Compound  Symmetry  Functional  ε_∞  RI  Optical anisotropy Δn  Below-gap reflectance  Optical polarizability [Å³ per formula unit]
RbSr(BH4)3  Pna21  DFT-HSE06  2.45  1.57  0.003  0.049  14.9